- CaPtGa4 (Cmcm): r2SCAN plasma frequency 5.00 eV, rms Fermi velocity 7.89 ×10⁵ m/s, resistivity times mean free path 16.5 ×10⁻¹⁶ Ω m², lowest plasma frequency 4.09 eV, highest plasma frequency 5.90 eV, resistivity times mean free path along best axis 12.1 ×10⁻¹⁶ Ω m²